| Crystal | Symmetry | Case | Theory | Result | expt. |
|---|---|---|---|---|---|
| monoclinic AuGa<sub>3</sub>O<sub>6</sub> (gold gallium oxide) | P2/m, monoclinic | - | PET-MAD, harmonic, at constant volume, on a structure that the potential relaxed and DFT didn't | harmonic heat capacity at 298 K by a learned potential 186 J/(mol K) | - |
| trigonal Bi<sub>2</sub>InO<sub>6</sub> (bismuth indium oxide) | P321, trigonal | - | r²SCAN | energy above hull 70 meV/atom; cohesive energy 3.85 eV/atom; states at Fermi level 0.20 per eV per atom; unenhanced Sommerfeld coefficient 4.14 mJ/(mol K²); density 8.44 g/cm³; formation energy with spin-orbit coupling -1.074 eV/atom | - |
| tetragonal Ca<sub>5</sub>InSi<sub>2</sub> (calcium indium silicide) | I4/mcm, tetragonal | - | r²SCAN | energy above hull 0.0 meV/atom; cohesive energy 3.33 eV/atom; states at Fermi level 0.37 per eV per atom; unenhanced Sommerfeld coefficient 7.04 mJ/(mol K²); density 2.66 g/cm³ | - |
| trigonal Zr<sub>2</sub>VS<sub>4</sub>Se<sub>2</sub> | P3m1, trigonal | - | PBEsol+DMFT | electronic heat capacity coefficient γ 20.430 mJ/(mol K²) | - |
| WC-type NbN | - | at a pressure of 5 GPa | PBEsol+DMFT | electronic heat capacity coefficient γ 0.262 mJ/(mol K²) | NbN (phase not stated) at ambient pressure: Sommerfeld coefficient = 2.6 mJ/(mol K²) (low-temperature specific heat) |
| orthorhombic Y<sub>4</sub>FeGe<sub>8</sub> (yttrium iron germanide) | Pmm2, orthorhombic | - | r²SCAN | energy above hull 38 meV/atom; cohesive energy 4.62 eV/atom; states at Fermi level 0.38 per eV per atom; unenhanced Sommerfeld coefficient 11.7 mJ/(mol K²); density 6.18 g/cm³ | - |
| tetragonal La<sub>2</sub>NiPt<sub>3</sub>Ge<sub>4</sub> (lanthanum nickel platinum germanide) | P-4m2, tetragonal | - | r²SCAN | energy above hull 9 meV/atom; cohesive energy 5.46 eV/atom; states at Fermi level 0.58 per eV per atom; unenhanced Sommerfeld coefficient 13.6 mJ/(mol K²); density 10.59 g/cm³; formation energy with spin-orbit coupling -0.941 eV/atom | - |
| tetragonal VW<sub>4</sub>Si<sub>10</sub> (vanadium tungsten silicide) | I4/mmm, tetragonal | - | r²SCAN | energy above hull 10 meV/atom; cohesive energy 5.88 eV/atom; states at Fermi level 0.18 per eV per atom; unenhanced Sommerfeld coefficient 6.5 mJ/(mol K²); density 8.92 g/cm³; formation energy with spin-orbit coupling -0.314 eV/atom | - |